Calculations on monoclinic Sc3RuPt2 (C2/m) with HISS yield a mean atomic volume of 17.0 Å^3/atom.